First-principles data

Task: estimate the r2SCAN meta-GGA result for CsLiSn2 [Fd-3m, cubic].
Answer: total magnetic moment 0.00 μB/formula unit

Q: What does r2SCAN meta-GGA give for K2ScReO6 [R-3m, rhombohedral]?
A: The total spin moment is 0.00 μB/formula unit.

Q: What does r2SCAN meta-GGA give for MnIrAl [P63/mmc]?
A: The net magnetisation is 0.00 μB per formula unit.

Task: estimate the r2SCAN meta-GGA result for Bi2ZnZrO6 [P2_1, monoclinic].
Answer: total magnetic moment per formula unit 0.00 μ_B

Q: What does r2SCAN meta-GGA give for Th5OsAs4 [P4/nmm]?
A: The total spin moment is 0.00 μB per formula unit.

Q: What does r2SCAN meta-GGA give for Mn4FeAl5 [P4/mmm, tetragonal] (remark: doubtful: it relaxed to a cell whose proportions differ from the given one's by over 8%; other calculations of this phase find no net moment)?
A: The total spin moment is 12.80 μB per formula unit.

Task: estimate the HSE06 hybrid DFT result for Ag2ZnSiTe4 [I-4].
Answer: total magnetic moment 0.00 μB per formula unit

Q: What does r2SCAN meta-GGA give for BaIn2RuO6 [P6_3/mmc, hexagonal] (remark: the magnetic order is undecided)?
A: The magnetic moment is 0.00 μB per formula unit.

Task: estimate the r2SCAN meta-GGA result for Zr4FeIr [I422].
Answer: net magnetic moment 0.00 μB/formula unit

Task: estimate the DFT (PBE) result for half-Heusler DyPtBi (remark: other calculations of this phase find no net moment).
Answer: magnetic moment 4.88 μB per formula unit

Task: estimate the HSEsol result for HfGe2O6 [Pbcn].
Answer: net magnetic moment 0.00 μB/formula unit

Q: What does r2SCAN meta-GGA give for MnPt9Sn2 [P4/mmm, tetragonal]?
A: The net magnetisation is 5.2 μB per formula unit.

Q: What does DFT (PBE) give for Ca6LaCu3 [P6_3mc, hexagonal]?
A: The magnetic moment per formula unit is 0.00 μB.

Q: What does r2SCAN meta-GGA give for RbCuO2 [Cmcm]?
A: The total spin moment is 0.00 μB/formula unit.

Q: What does HSE06 hybrid DFT give for K2BaMnV2O8 [P-3m1, trigonal] (remark: the magnetic order is undecided)?
A: The magnetic moment per formula unit is 5.00 μB.

Q: What does r2SCAN+rVV10 give for AuAlS2 [R-3m, rhombohedral]?
A: The net magnetic moment is 0.00 μB/formula unit.

Task: estimate the LDA+U result for CuMnO2 [P-1, triclinic].
Answer: magnetic moment 0.00 μB/formula unit

Q: What does r2SCAN meta-GGA give for chromium diboride [I4_1/amd, tetragonal]?
A: The magnetic moment is 1.97 μB/formula unit.

Task: estimate the r2SCAN meta-GGA result for Rb3PtMnO4 [Cmcm].
Answer: total spin moment 0.00 μB per formula unit

Task: estimate the r2SCAN meta-GGA result for W5SiB2 [I4/mcm].
Answer: net magnetisation 0.00 μB per formula unit

Q: What does r2SCAN meta-GGA give for Ag6CuVF12 [R-3, rhombohedral]?
A: The total magnetic moment per formula unit is 0.00 μB.

Task: estimate the r2SCAN meta-GGA result for Cs3TlF6 [P2_1/c, monoclinic].
Answer: magnetic moment per formula unit 0.00 μB

Q: What does r2SCAN+rVV10 give for SrScSb [I4/mmm, tetragonal]?
A: The net magnetic moment is 0.79 μB per formula unit.

Q: What does r2SCAN+rVV10 give for Zn2Nb2Se5 [P3m1, trigonal] (remark: the magnetic order is undecided)?
A: The total spin moment is 0.00 μB/formula unit.

Task: estimate the r2SCAN+rVV10 result for C16H18Cs2N4O12V2 [P-1].
Answer: net moment per formula unit 0.00 μB

Q: What does DFT (PBEsol) give for MnPtSe4 [C2/m, monoclinic] (remark: other calculations of this phase find no net moment)?
A: The magnetic moment is 2.88 μB/formula unit.

Q: What does DFT (PBE) give for La2MnVO6 [P4/mmm, tetragonal] (remark: doubtful; another spin order may be lower)?
A: The magnetic moment is 4.88 μB/formula unit.

Task: estimate the r2SCAN meta-GGA result for GaCr2V2S8 [Imm2, orthorhombic].
Answer: magnetic moment per formula unit 9.00 μB

Task: estimate the DFT (PBEsol) result for Ti16GaSi31 [C2, monoclinic].
Answer: magnetic moment 0.00 μB per formula unit

Task: estimate the r2SCAN+rVV10 result for HgBeTe2 [I-42d].
Answer: total magnetic moment 0.00 μB per formula unit

Task: estimate the r2SCAN+rVV10 result for SrSn3O2F10 [C2/m, monoclinic].
Answer: total magnetic moment 0.00 μB/formula unit

Q: What does r2SCAN meta-GGA give for arsenopyrite-type FeAsSe?
A: The net magnetic moment is 0.00 μB/formula unit.